CsHfVO5 (Pna21)
functional: DFT-r2SCAN
electron self-trapping energy: 0.81 eV
self-trapped electron level depth: 1.85 eV
small electron polaron binding energy on a metal or metalloid site: 0.81 eV

trigonal PbSb₂O₆ (lead metaantimonate) (P3̄1m)
functional: DFT-r2SCAN
remark: no self-trapped carrier was found
electron self-trapping energy: 0.00 eV
small electron polaron binding energy on a metal or metalloid site: 0.00 eV